Computed values

crystal  theory  n(Tl 6s) per atom summed over filled states  Tl 6s-band center vs. VBM (occupied states) [eV]  n(Tl 6p) per atom summed over filled states  Tl 6p-band center vs. VBM (occupied states) [eV]  n(Ba 5p) per atom summed over filled states  Ba 5p-band center vs. VBM (occupied states) [eV]
1212-type Cu2PrBa2TlO7  r2SCAN+U  1.0  -5.05  0.8  -2.09  5.9  -10.56